Compound; Symmetry; Case; Method; Cell volume per atom [Å³ per atom]
Ga2AlBP3Sb; P3m1; (0001) plane strained biaxially by +1.5%; r2SCAN meta-GGA; 20.5